When B$_{6}$Co$_{59}$Fe$_{15}$Zr$_{20}$ amorphous alloy is calculated with r2SCAN meta-GGA (remark: a learned potential made the glass), the S$_{vib}$(300 K) is 3.68 k_B per atom and the zero-point vibrational energy is 36.6 meV atom⁻¹. When a-Ge$_{21}$Sb$_{6}$Se$_{73}$ is calculated with r2SCAN+rVV10 (remark: a learned potential made the glass), the S$_{vib}$(300 K) is 4.98 k_B per atom and the zero-point vibrational energy is 27.0 meV atom⁻¹.